{"compound": "C10H12N4O3", "space_group": "P2_1, monoclinic", "method": "r2SCAN+rVV10", "hole effective mass along b [m0]": 11, "effective mass of holes in a direction inclined at 22° to [10−1] [m0]": 18, "effective mass of holes in a direction inclined at 6° to [101] [m0]": 22}
{"compound": "MnWO3F2", "space_group": "Cmcm", "method": "r2SCAN+U", "hole effective mass along b [m0]": 4.3, "mh* along c [m0]": 5.3, "hole mass along the a-axis [m0]": 14}
{"compound": "YSbO4", "space_group": "P-1", "method": "r²SCAN", "effective mass of holes in a direction inclined at 16° to [01−1] [m0]": 7.3, "hole effective mass mh* at 20° from [100] [m0]": 13, "effective mass of holes in a direction inclined at 13° to [1−1−1] [m0]": 23}
{"compound": "Ag3YSe3", "space_group": "R-3, rhombohedral", "method": "r²SCAN", "mh (∥ ab) [m0]": 0.86, "mh* along c [m0]": 0.47}
{"compound": "AuAsTe2", "space_group": "P2, monoclinic", "method": "r2SCAN+rVV10", "hole effective mass mh* at 4° from [100] [m0]": 0.077, "hole mass 4° off the ab-plane normal [m0]": 0.48, "hole effective mass along b [m0]": 1.9}
{"compound": "Al2Fe", "space_group": "Fddd, orthorhombic", "method": "r²SCAN", "hole effective mass along b [m0]": 1.4, "mh* along c [m0]": 1.5, "hole mass along the a-axis [m0]": 1.9}
{"compound": "ZrHI3", "space_group": "Ima2, orthorhombic", "method": "r2SCAN+rVV10", "hole effective mass along b [m0]": 1.2, "mh* along c [m0]": 3.0, "hole mass along the a-axis [m0]": 25}
{"compound": "SmCoSe2O6Cl", "space_group": "P-1, triclinic", "method": "r2SCAN+U", "hole effective mass mh* at 9° from [100] [m0]": 27, "mh* (13° from b) [m0]": 47}
{"compound": "V2Cs3Br9", "space_group": "P6_3/mmc, hexagonal", "method": "r2SCAN+U+rVV10", "mh (∥ ab) [m0]": 4.7, "mh* along c [m0]": 3.7}
{"compound": "Li2RbBr3", "space_group": "Immm, orthorhombic", "method": "r2SCAN+rVV10", "hole effective mass along b [m0]": 0.70, "mh* along c [m0]": 1.6, "hole mass along the a-axis [m0]": 2.0}
{"compound": "V2Li5N5", "space_group": "C2/m, monoclinic", "method": "r²SCAN", "hole effective mass along b [m0]": 0.53, "mh* (⊥ ab plane) [m0]": 1.9, "hole mass along the a-axis [m0]": 9.9}
{"compound": "CrEr3S6", "space_group": "Pnnm, orthorhombic", "method": "r²SCAN", "hole effective mass along b [m0]": 0.48, "mh* along c [m0]": 0.87, "hole mass along the a-axis [m0]": 2.9}